Computed values

We ran BEEF-vdW on the (001) surface plane of titanium vanadium nitride Ti3V2N4 [#12] (6.2 Å thick) and found that its mean density of states in a window of roughly ±0.2 eV centred on EF is 0.798 states/eV per atom. When the radium strontium nitride RaSrN4 [#5] is calculated with DFT (r2SCAN), the magnetic moment per atom is 0.00 μB per atom. We ran hybrid DFT (HSE06) on AgGeO3 [#51] and found that its max abs(m) in Ag atomic spheres is 0.52 μ_B. We ran hybrid DFT (HSE06) on Ni2AgIO6 [#146] and found that its computed bandgap energy is 1.94 eV. When TiTa2AlC2 [P63/mmc] is calculated with HISS, the mean density of states in a window of roughly ±0.4 eV centred on EF is 0.224 states/eV per atom. When the (010) surface plane of Cd4Te3S [#31] (top layer Cd, then Te, from the bulk band edges) is calculated with r2SCAN+rVV10, the surface ionisation energy is 5.67 eV. When Ga3Ge [Pm-3m] is calculated with DFT (r2SCAN), the L* is 97, the color coordinate a* is 0.00, the CIELAB b* is 1 and the CIELAB chroma is 1. When Mg3Zn3S4Se2 [P3m1] (+1% uniaxial strain along [1-100]) is calculated with hybrid DFT (HSE06), the computed bandgap energy is 3.04 eV.